1. CaLaAuGe [F-43m]: r2SCAN meta-GGA compression modulus 62 GPa
2. LaAg2Al2 [I4/mmm], pressure: 6 GPa: PBEsol+SOC (remark: without LO-TO splitting) top zone-centre optical mode 384 cm^-1
3. CaScO(BO3) [Pnma]: r2SCAN meta-GGA Pugh's ratio B/G 2.21, P-wave velocity V_P 7.71 km/s, transverse sound velocity 4.09 km/s, average elastic wave velocity v_m 4.57 km/s, Debye characteristic temperature 603 K, minimum lattice thermal conductivity κ_min 1.7 W/m-K
4. CsHg2Np3Cl12 [C2/m]: r²SCAN+U Hg magnetic moment -0.17 μ_B
5. La2Ni3As4 [P-4m2]: r2SCAN meta-GGA L* value 73, CIELAB red-green coordinate a* 4, b* 6, chroma (C*_ab) 7
6. BaAg2SbAs [P4/mmm], m/n superlattice, m = 2, n = 2: MACE-MPA-0 (machine-learned potential) formation energy from the elements -0.49 eV atom⁻¹
7. zirconium silicon selenide (ZrSiSe) [P4/nmm]: HSE06 with spin–orbit coupling Seebeck coefficient at zero doping and T = 600 K 14 uV/K, Seebeck coefficient at zero doping and T = 900 K 15 uV/K
8. Pd3Cu3Ga2 (112) [Pmmm]: RPA, on RPBE's structures adsorption energy ΔE_ads of H at the random-phase approximation (RPA) level -0.41 eV
9. CaAl2As2O7 [R32]: r2SCAN meta-GGA position of the strongest Raman peak 469 cm^-1, percent area of the most intense Raman band 22, absolute Raman efficiency of the dominant peak 59 ×10⁻⁹ per cm per sr, total Raman efficiency S_tot 260 ×10⁻⁹ per cm per sr, Tr(ε_∞)/3 3.03
10. CaBi2F8 [C2/m]: r2SCAN meta-GGA ΔE_hull 73 meV atom⁻¹, cohesive energy 4.23 eV atom⁻¹, mass per unit volume 6.69 g/cc, DFT+SOC formation energy -2.872 eV atom⁻¹
11. ordered Hf0.25Zr0.75S2 [R-3m], electron transport: HSE06 with spin–orbit coupling S at carrier concentration 1e+18 cm⁻³ and T = 900 K -691 uV/K, S at carrier concentration 1e+19 cm⁻³ and T = 900 K -493 uV/K, S at carrier concentration 1e+20 cm⁻³ and T = 900 K -298 uV/K, S at carrier concentration 1e+21 cm⁻³ and T = 900 K -125 uV/K
12. Fe5Si [P4/mmm]: r²SCAN with spin–orbit coupling anisotropy energy E_ani -0.046 meV per magnetic atom, total spin magnetisation (μ₀M_spin) 2.07 T
13. Ag3ZnAl4 [Pmn21]: r2SCAN meta-GGA second-order elastic constant C11 121 GPa, second-order elastic constant C12 76.5 GPa, second-order elastic constant C13 75.5 GPa, second-order elastic constant C22 185 GPa, second-order elastic constant C23 79.5 GPa, second-order elastic constant C33 115 GPa
14. SrPtMg2Si [I4mm]: rMS-RPBEl (remark: doubtful: it includes the strain energy of another functional's geometry) formation energy from the elements -0.54 eV atom⁻¹
15. FeCo7 [Fm-3m]: r2SCAN meta-GGA mass per unit volume 8.90 g/cc, cohesive energy 4.71 eV atom⁻¹, DOS at the Fermi level 0.59 per eV per atom
16. BiNi2InO6 [R3], 600 K: r²SCAN+U cubic force at classical thermal amplitudes (% of harmonic) 22, four-phonon scattering as a percentage of all scattering of heat-carrying phonons 6, coherence contribution to lattice thermal conductivity in percent 7
17. La6ZnIn5 [Cmmm]: r2SCAN meta-GGA plasma frequency 2.77 eV, root mean square (RMS) electron velocity on the Fermi surface 3.78 ×10⁵ m/s, ρ·λ 29.4 ×10⁻¹⁶ Ω m², smallest principal plasma frequency 2.60 eV, ħω_p (max) 2.98 eV, product of bulk resistivity and mean free path (ρ_0λ) along the optimal axis 28.9 ×10⁻¹⁶ Ω m²
18. C12H6F2N2O4Zn [Fdd2]: r²SCAN+rVV10 formation energy from the elements -0.48 eV atom⁻¹
19. Cu2NiTaO6 [P1]: r²SCAN+U m_h* (6° from b*) 0.83 m₀, effective mass of holes in a direction inclined at 10° to [10−1] 22 m₀, effective mass of holes in a direction inclined at 7° to [101] 41 m₀
20. CoNi5Pt2 [C2/m]: r2SCAN meta-GGA electronic density of states at the Fermi level N(E_F) 1.00 per eV per atom
21. Fe13Ga3 [Amm2]: PBEsol+DMFT at 600 K with a fixed double counting share of the density of states projected onto magnetic ions at the poorer gap edge in dynamical mean-field theory (0 if there is no gap or a wide band sets it) 0.00 %, mean persistent Fe moment (DMFT) 1.69 μ_B
22. Ga7BN8 [Cm], (001) surface, ending in N over Ga2N, from the bulk band edges: HSE06 hybrid DFT surface EA 2.77 eV
23. ScCu4Zn2Al [R-3m]: r2SCAN meta-GGA ρ × λ (worst axis) 11.3 ×10⁻¹⁶ Ω m²
24. V2(HPO4)3(PO4) [P1]: r²SCAN+U mean Bader effective charge Q_B of V 2.43 e, mean Bader effective charge Q_B of H 0.68 e, mean Bader effective charge Q_B of P 3.90 e, mean Bader effective charge Q_B of O -1.41 e
25. CsK2Ho(PO4)2 [P-3m1]: r2SCAN meta-GGA u_rms,∥c(Cs, 298 K) 0.106 angstrom, √⟨u_⊥c²⟩ of Cs at 298 K 0.136 angstrom, u_rms,∥c(K, 298 K) 0.155 angstrom, √⟨u_⊥c²⟩ of K at 298 K 0.115 angstrom, u_rms,∥c(Ho, 298 K) 0.092 angstrom, √⟨u_⊥c²⟩ of Ho at 298 K 0.068 angstrom
26. Ca4Au5Ge2 [P2/m]: r2SCAN meta-GGA ρ × λ (worst axis) 23.8 ×10⁻¹⁶ Ω m²
27. PdPuCl6 [C2/m]: r²SCAN+rVV10 energy offset ΔE to the next same-spin valence band 0.09 eV
28. Mg2Pt2Zn [Immm]: r2SCAN meta-GGA reflectance trough wavelength 580 nm, reflectance at the dip 44 %
29. Mg2TiAu3 [P4/mmm]: r2SCAN meta-GGA volume dependence of the magnetic moment, ∂ln m/∂ln V 0.41, bulk modulus −V(∂P/∂V) 106 GPa
30. SmCuSn [P63mc]: HSE06 hybrid DFT Seebeck coefficient S_a of the undoped material at 300 K -12 uV/K, Seebeck coefficient S_a of the undoped material at 600 K -21 uV/K, Seebeck coefficient S_a of the undoped material at 900 K -25 uV/K, intrinsic Seebeck coefficient along the c axis at 300 K -17 uV/K, intrinsic Seebeck coefficient along the c axis at 600 K -30 uV/K, intrinsic Seebeck coefficient along the c axis at 900 K -38 uV/K
31. chalcopyrite magnesium germanium diarsenide, pressure: 2 GPa: WC volume 24.4 A^3/atom
32. Ba2Sc2Bi2S [I4/mmm]: r²SCAN+rVV10 unsigned on-site spin magnetic moment (Sc, w/ SOC) 0.27 μ_B, net spin magnetisation including spin-orbit coupling 1.42 μB per formula unit